With r2SCAN+rVV10, we obtain for BiCdSe2I (space group C2/m, no. 12) (T = 300 K) a lattice thermal conductivity along the a axis of 0.57 W/m-K, a b-direction phonon thermal conductivity kph of 0.95 W/m-K and a c-axis lattice thermal conductivity of 0.52 W/m-K.
Calculations on MoF3 (space group R-3c) (at 600 K) with r2SCAN+U yield a κ_lat of 4.4 W/m-K, a phonon thermal conductivity of the isotopically pure crystal of 4.4 W/m-K, a lattice thermal conductivity including grain-boundary scattering (100 nm grains) of 3.8 W/m-K, a lattice component of thermal diffusivity of 1.6 mm²/s, a CV per unit volume of 2.78 MJ/(m³ K) and a specific-heat-weighted anharmonic phonon linewidth in percent of frequency of 5.6.
Calculations on ThB4O8 (space group C2/c, no. 15) (T = 600 K) with DFT (r2SCAN) yield a κ_lat of 6.0 W/m-K, a phonon thermal conductivity of the isotopically pure crystal of 6.1 W/m-K, a lattice thermal conductivity including grain-boundary scattering (100 nm grains) of 4.8 W/m-K, a lattice component of thermal diffusivity of 1.6 mm²/s, a CV per unit volume of 3.86 MJ/(m³ K) and a specific-heat-weighted anharmonic phonon linewidth in percent of frequency of 1.7.
Calculations on TaSb3S8 (space group R-3m) (at 300 K) with r2SCAN+rVV10 (remark: metallic, and in good metals electrons carry most of the heat; the lattice part leaves out scattering by electrons, so may be too high) yield a lattice thermal conductivity along the a axis of 4.8 W/m-K, a b-direction phonon thermal conductivity kph of 4.8 W/m-K and a c-axis lattice thermal conductivity of 1.0 W/m-K.
Calculations on Cu2Cr3HfS8 (space group Pmna, no. 53) (T = 300 K) with DFT (r2SCAN) (remark: metallic, and in good metals electrons carry most of the heat; the lattice part leaves out scattering by electrons, so may be too high) yield a κ_lat of 7.8 W/m-K, a phonon thermal conductivity of the isotopically pure crystal of 7.8 W/m-K, a lattice thermal conductivity including grain-boundary scattering (100 nm grains) of 2.9 W/m-K, a lattice component of thermal diffusivity of 3.8 mm²/s, a CV per unit volume of 2.07 MJ/(m³ K) and a specific-heat-weighted anharmonic phonon linewidth in percent of frequency of 1.3.
With r2SCAN+rVV10, we obtain for ordered Ba0.25Sr0.75S (space group P4/mmm, no. 123) (T = 600 K) a lattice thermal conductivity along the a axis of 3.5 W/m-K, a b-direction phonon thermal conductivity kph of 3.5 W/m-K and a c-axis lattice thermal conductivity of 2.5 W/m-K.
Calculations on ScAsS3 (space group Pnma, no. 62) (T = 600 K) with r2SCAN+rVV10 yield a b-direction phonon thermal conductivity kph of 4.1 W/m-K.
With DFT (r2SCAN), we obtain for Sr2LaSbO6 (space group R-3, no. 148) (T = 300 K) a lattice thermal conductivity along the a axis of 1.5 W/m-K, a b-direction phonon thermal conductivity kph of 1.5 W/m-K and a c-axis lattice thermal conductivity of 1.2 W/m-K.